Simulation summary

| Crystal | Symmetry | Method | Result |
|---|---|---|---|
| AlMo2TiC2 | P6_3/mmc | r²SCAN | mean Bader charge on titanium atoms 1.75 e; mean Bader charge on molybdenum atoms 0.48 e; mean Bader charge on aluminum atoms 0.50 e; mean Bader charge on carbon atoms -1.60 e |
| Ni6CoCr2 | Fmmm | r²SCAN | mean Bader charge on chromium atoms 0.70 e; mean Bader charge on cobalt atoms -0.02 e; mean Bader charge on nickel atoms -0.23 e |
| CuCoF7 | Imma | r2SCAN+U | mean Bader charge on copper atoms 1.79 e; mean Bader charge on cobalt atoms 2.07 e; mean Bader charge on fluorine atoms -0.55 e |
| N2S3O5 | P2_1/c | r2SCAN+rVV10 | mean Bader charge on nitrogen atoms -1.54 e; mean Bader charge on sulfur atoms 3.21 e; mean Bader charge on oxygen atoms -1.31 e |
| Mg3Ba2 | Fdd2 | r²SCAN | mean Bader charge on barium atoms 0.98 e; mean Bader charge on magnesium atoms -0.65 e |
| RuCrVSi | F-43m | r²SCAN | mean Bader charge on vanadium atoms 0.98 e; mean Bader charge on chromium atoms 0.35 e; mean Bader charge on ruthenium atoms -1.15 e; mean Bader charge on silicon atoms -0.18 e |
| YMg5Pt6 | P2/m | r²SCAN | mean Bader charge on yttrium atoms 1.71 e; mean Bader charge on magnesium atoms 1.62 e; mean Bader charge on platinum atoms -1.63 e |
| Ba2AsI | R-3m | r2SCAN+rVV10 | mean Bader charge on barium atoms 1.35 e; mean Bader charge on arsenic atoms -1.88 e; mean Bader charge on iodine atoms -0.83 e |
| HfY2Ge2 | P4/mbm | r²SCAN | mean Bader charge on yttrium atoms 1.56 e; mean Bader charge on hafnium atoms 0.62 e; mean Bader charge on germanium atoms -1.87 e |
| VK2Br2F4 | Fmmm | r2SCAN+U | mean Bader charge on potassium atoms 0.89 e; mean Bader charge on vanadium atoms 2.25 e; mean Bader charge on bromine atoms -0.61 e; mean Bader charge on fluorine atoms -0.70 e |
| RuY4Ge8 | Pmm2 | r²SCAN | mean Bader charge on yttrium atoms 1.66 e; mean Bader charge on ruthenium atoms -0.97 e; mean Bader charge on germanium atoms -0.71 e |
| thiazyl fluoride trimer (N3S3F3) | R-3 | r2SCAN+rVV10 | mean Bader charge on nitrogen atoms -1.61 e; mean Bader charge on sulfur atoms 2.27 e; mean Bader charge on fluorine atoms -0.66 e |
| Al4Ag3MgSr2 | P-4m2 | r²SCAN | mean Bader charge on strontium atoms 1.36 e; mean Bader charge on magnesium atoms 1.38 e; mean Bader charge on silver atoms -1.73 e; mean Bader charge on aluminum atoms 0.27 e |
| Sn2PdCl6 | P2_1/c | r2SCAN+rVV10 | mean Bader charge on palladium atoms 0.70 e; mean Bader charge on tin atoms 1.35 e; mean Bader charge on chlorine atoms -0.57 e |
| AlGa2Ir2NiHf3 | Amm2 | r²SCAN | mean Bader charge on hafnium atoms 1.70 e; mean Bader charge on nickel atoms -1.59 e; mean Bader charge on iridium atoms -2.35 e; mean Bader charge on gallium atoms -0.15 e; mean Bader charge on aluminum atoms 1.50 e |
| In5Ag3La2 | Cmc2_1 | r²SCAN | mean Bader charge on lanthanum atoms 1.42 e; mean Bader charge on silver atoms -0.73 e; mean Bader charge on indium atoms -0.13 e |